La2CrO6 in I-42m was studied in PBE, where its volume of the conventional unit cell equals 288.9 Å³, its number of formula units Z equals 2 and its volume per atom equals 16.05 Å³.

Within r2SCAN+rVV10, La4GeP2 in Cmcm is found to have a unit cell volume of 839.2 Å³ and a number of atoms in the cell of 28.

Mn3V2O8 in P4_332 was studied in r2SCAN+U, where its conventional cell volume (Z = 4) equals 618.3 Å³.

PdPtGe2 in P2_1/m was studied in r²SCAN, where its conventional cell volume equals 130.5 Å³ and its number of formula units Z equals 2.